{"formula": "hexagonal Tb2OSeF2", "sg": "P63/m, #176", "xc": "DFT (r2SCAN)", "isochoric heat capacity (50 K) [J/(mol K)]": 30.0, "isochoric heat capacity (100 K) [J/(mol K)]": 72.0, "isochoric heat capacity (200 K) [J/(mol K)]": 115.2, "isochoric heat capacity (298 K) [J/(mol K)]": 131.4, "isochoric heat capacity (600 K) [J/(mol K)]": 144.6, "isochoric heat capacity (1000 K) [J/(mol K)]": 147.6}
{"formula": "LiNbO3-type PbZnO3", "xc": "DFT (r2SCAN)", "isochoric heat capacity (50 K) [J/(mol K)]": 20.5, "isochoric heat capacity (100 K) [J/(mol K)]": 48.0, "isochoric heat capacity (200 K) [J/(mol K)]": 85.0, "isochoric heat capacity (298 K) [J/(mol K)]": 102.5, "isochoric heat capacity (600 K) [J/(mol K)]": 118.5, "isochoric heat capacity (1000 K) [J/(mol K)]": 122.5}
{"formula": "SrBiO(AsO4)", "sg": "P-1", "xc": "DFT (r2SCAN)", "isochoric heat capacity (50 K) [J/(mol K)]": 38.4, "isochoric heat capacity (100 K) [J/(mol K)]": 81.6, "isochoric heat capacity (200 K) [J/(mol K)]": 130.4, "isochoric heat capacity (298 K) [J/(mol K)]": 156.0, "isochoric heat capacity (600 K) [J/(mol K)]": 184.8, "isochoric heat capacity (1000 K) [J/(mol K)]": 193.6}
{"formula": "monoclinic CaLa2Se4", "sg": "P2/m, #10", "xc": "r2SCAN+rVV10", "isochoric heat capacity (50 K) [J/(mol K)]": 71.4, "isochoric heat capacity (100 K) [J/(mol K)]": 132.3, "isochoric heat capacity (200 K) [J/(mol K)]": 162.4, "isochoric heat capacity (298 K) [J/(mol K)]": 168.7, "isochoric heat capacity (600 K) [J/(mol K)]": 172.9, "isochoric heat capacity (1000 K) [J/(mol K)]": 174.3}
{"formula": "orthorhombic KY2CuS4", "sg": "Cmcm, #63", "xc": "DFT (r2SCAN)", "isochoric heat capacity (50 K) [J/(mol K)]": 51.2, "isochoric heat capacity (100 K) [J/(mol K)]": 117.6, "isochoric heat capacity (200 K) [J/(mol K)]": 170.4, "isochoric heat capacity (298 K) [J/(mol K)]": 184.8, "isochoric heat capacity (600 K) [J/(mol K)]": 196.0, "isochoric heat capacity (1000 K) [J/(mol K)]": 198.4}
{"formula": "trigonal La3Ga3Al2SnO14", "sg": "P321, #150", "xc": "DFT (r2SCAN)", "isochoric heat capacity (50 K) [J/(mol K)]": 80, "isochoric heat capacity (100 K) [J/(mol K)]": 191, "isochoric heat capacity (200 K) [J/(mol K)]": 343, "isochoric heat capacity (298 K) [J/(mol K)]": 430, "isochoric heat capacity (600 K) [J/(mol K)]": 527, "isochoric heat capacity (1000 K) [J/(mol K)]": 557}
{"formula": "monoclinic HfTaO3N", "sg": "P21, #4", "xc": "DFT (r2SCAN)", "isochoric heat capacity (50 K) [J/(mol K)]": 15.0, "isochoric heat capacity (100 K) [J/(mol K)]": 42.0, "isochoric heat capacity (200 K) [J/(mol K)]": 84.0, "isochoric heat capacity (298 K) [J/(mol K)]": 109.2, "isochoric heat capacity (600 K) [J/(mol K)]": 136.8, "isochoric heat capacity (1000 K) [J/(mol K)]": 144.6}
{"formula": "orthorhombic SrLaON", "sg": "Pmma, #51", "xc": "DFT (r2SCAN)", "isochoric heat capacity (50 K) [J/(mol K)]": 21.2, "isochoric heat capacity (100 K) [J/(mol K)]": 49.2, "isochoric heat capacity (200 K) [J/(mol K)]": 78.0, "isochoric heat capacity (298 K) [J/(mol K)]": 88.4, "isochoric heat capacity (600 K) [J/(mol K)]": 96.8, "isochoric heat capacity (1000 K) [J/(mol K)]": 98.8}
{"formula": "monoclinic ZnAsF5", "sg": "C2/c, #15", "xc": "DFT (r2SCAN)", "isochoric heat capacity (50 K) [J/(mol K)]": 38.5, "isochoric heat capacity (100 K) [J/(mol K)]": 81.2, "isochoric heat capacity (200 K) [J/(mol K)]": 128.8, "isochoric heat capacity (298 K) [J/(mol K)]": 149.1, "isochoric heat capacity (600 K) [J/(mol K)]": 167.3, "isochoric heat capacity (1000 K) [J/(mol K)]": 171.5}
{"formula": "monoclinic Ag2CuP2O7", "sg": "C2/c, #15", "xc": "DFT (r2SCAN)", "isochoric heat capacity (50 K) [J/(mol K)]": 62, "isochoric heat capacity (100 K) [J/(mol K)]": 110, "isochoric heat capacity (200 K) [J/(mol K)]": 172, "isochoric heat capacity (298 K) [J/(mol K)]": 209, "isochoric heat capacity (600 K) [J/(mol K)]": 264, "isochoric heat capacity (1000 K) [J/(mol K)]": 284}
{"formula": "monoclinic TiV2Se4", "sg": "C2/m, #12", "xc": "DFT (r2SCAN)", "isochoric heat capacity (50 K) [J/(mol K)]": 43.4, "isochoric heat capacity (100 K) [J/(mol K)]": 107.8, "isochoric heat capacity (200 K) [J/(mol K)]": 152.6, "isochoric heat capacity (298 K) [J/(mol K)]": 163.8, "isochoric heat capacity (600 K) [J/(mol K)]": 172.2, "isochoric heat capacity (1000 K) [J/(mol K)]": 173.6}
{"formula": "hexagonal Li2O2", "sg": "P63/mmc, #194", "xc": "DFT (r2SCAN)", "isochoric heat capacity (50 K) [J/(mol K)]": 3.2, "isochoric heat capacity (100 K) [J/(mol K)]": 20.4, "isochoric heat capacity (200 K) [J/(mol K)]": 54.4, "isochoric heat capacity (298 K) [J/(mol K)]": 72.8, "isochoric heat capacity (600 K) [J/(mol K)]": 91.2, "isochoric heat capacity (1000 K) [J/(mol K)]": 96.4, "measured": "heat capacity = 16.88 cal/(mol K) (298 K)"}
{"formula": "tetragonal CuMn2InSe4", "sg": "I-42m, #121", "xc": "r2SCAN+rVV10", "isochoric heat capacity (50 K) [J/(mol K)]": 74.4, "isochoric heat capacity (100 K) [J/(mol K)]": 136.8, "isochoric heat capacity (200 K) [J/(mol K)]": 179.2, "isochoric heat capacity (298 K) [J/(mol K)]": 189.6, "isochoric heat capacity (600 K) [J/(mol K)]": 196.8, "isochoric heat capacity (1000 K) [J/(mol K)]": 198.4}
{"formula": "SrYAuTe3", "sg": "P21/m", "xc": "r2SCAN+rVV10", "isochoric heat capacity (50 K) [J/(mol K)]": 83.4, "isochoric heat capacity (100 K) [J/(mol K)]": 124.8, "isochoric heat capacity (200 K) [J/(mol K)]": 142.8, "isochoric heat capacity (298 K) [J/(mol K)]": 146.4, "isochoric heat capacity (600 K) [J/(mol K)]": 148.8, "isochoric heat capacity (1000 K) [J/(mol K)]": 149.4}
{"formula": "hexagonal CsNiI3", "sg": "P63/mmc, #194", "xc": "r2SCAN+U+rVV10", "isochoric heat capacity (50 K) [J/(mol K)]": 81.5, "isochoric heat capacity (100 K) [J/(mol K)]": 109.5, "isochoric heat capacity (200 K) [J/(mol K)]": 120.5, "isochoric heat capacity (298 K) [J/(mol K)]": 123.0, "isochoric heat capacity (600 K) [J/(mol K)]": 124.0, "isochoric heat capacity (1000 K) [J/(mol K)]": 124.5}
{"formula": "cubic Fe7Ir", "sg": "Im-3m, #229", "xc": "DFT (r2SCAN)", "isochoric heat capacity (50 K) [J/(mol K)]": 29.6, "isochoric heat capacity (100 K) [J/(mol K)]": 100.0, "isochoric heat capacity (200 K) [J/(mol K)]": 164.0, "isochoric heat capacity (298 K) [J/(mol K)]": 182.4, "isochoric heat capacity (600 K) [J/(mol K)]": 195.2, "isochoric heat capacity (1000 K) [J/(mol K)]": 197.6}